DFT results

Within PBEsol+DMFT, La5RuSe4 (lanthanum ruthenium selenide) (I4/m, no. 87) is found to have an electronic specific-heat coefficient γ of 23.12 mJ/(mol K²).
Sc3CoGa3Ge2 (scandium cobalt gallium germanide) (P-62m, no. 189) was studied in PBEsol+DMFT, where its electronic specific-heat coefficient γ equals 6.687 mJ/(mol K²).
Within PBEsol+DMFT, a (100)-oriented surface of intermetallic RuCo2Ni2 (C2/m, no. 12) (7.2 Å thick layer) is found to have an electronic specific-heat coefficient γ of 50.40 mJ/(mol K²).
A (001)-oriented surface of intermetallic Fe4Al3 (I4/mmm, no. 139) (9.8 Å thick layer) was studied in PBEsol+DMFT, where its electronic specific-heat coefficient γ equals 175.28 mJ/(mol K²).
Mn4Cu3Al (Immm) was studied in PBEsol+DMFT, where its electronic specific-heat coefficient γ equals 31.200 mJ/(mol K²).
Within PBEsol+DMFT, Heusler TiCo2Al (Fm-3m) (+2% uniaxial strain along [110], other dimensions held) is found to have an electronic specific-heat coefficient γ of 19.584 mJ/(mol K²).
YNi2P2 (P4/nmm) was studied in PBEsol+DMFT, where its electronic specific-heat coefficient γ equals 4.565 mJ/(mol K²).
Within PBEsol+DMFT, VHfS4 (vanadium hafnium sulfide) (P-6m2, no. 187) is found to have an electronic specific-heat coefficient γ of 19.002 mJ/(mol K²).